Computed values

r2SCANh gives β-NaFeO2-type magnesium tin nitride a total spin moment of 0.00 μB per formula unit.
vdW-DF-cx predicts that tetragonal MnFePtNi5 (P4/mmm) (remark: another spin order may be lower) has a net moment of 9.74 μB/formula unit.
PBEsol predicts that rhombohedral silver chromite (R3m) (remark: not the ground state) has a net moment per formula unit of 2.97 μB.
r²SCAN gives SrSiB2N4 (P31c) a total magnetic moment per formula unit of 0.00 μB.
r²SCAN gives MnGa2Al2 (Pn-3m) a magnetic moment per formula unit of 0.00 μB.
HSEsol gives hexagonal MoCo5 (P-62m) a magnetic moment of 8.52 μB/formula unit.
r2SCAN+rVV10 predicts that tetragonal Hg2GeSe4 (I-42m) has a total spin moment of 0.00 μB per formula unit.
PBEsol predicts that hexagonal Nb2Cu3Al (P6_3/mmc) has a magnetic moment of 0.69 μB per formula unit.
PBE gives cubic MnZn2 (Fd-3m) a total magnetic moment of 0.00 μB/formula unit.
r²SCAN gives tetragonal ReCoSi (P4/nmm) a total magnetic moment per formula unit of 0.00 μB.
vdW-DF3-opt2 gives tetragonal Cr5Ge3 (I4/mcm) (remark: in its own antiferromagnetic order) a total spin moment of 0.00 μB/formula unit.
PBEsol+SOC gives orthorhombic Mn3Co3Al5Ge (Cmm2) (remark: another spin order may be lower) a magnetic moment of 6.98 μB per formula unit.
r²SCAN predicts that rhombohedral Li2RuNbO6 (R3) has a total magnetic moment of 0.00 μB per formula unit.
r²SCAN predicts that MnFeSc2O6 (P21/c) has a total magnetic moment per formula unit of 0.00 μB.
PBEsol predicts that tetragonal MnRuPtNi9 (P4mm) (remark: another spin order may be lower) has a total magnetic moment of 6.04 μB per formula unit.
r²SCAN predicts that tetragonal MgHf2FeIr2Al2 (P-4m2) has a total spin moment per formula unit of 0.00 μB.